Calculated properties

Crystal  Space group  System  Theory  Transition level above valence band (+1/-1) [eV]  Transition level below conduction band (+1/-1) [eV]  Transition level above valence band (-1/-3) [eV]  Transition level below conduction band (-1/-3) [eV]
monoclinic GeAs2O4  P21/c  Se atom occupying an As lattice site, at (0.38, 0.14, -0.0) on a 4e lattice site  HSE06  1.75  2.23  1.99  1.99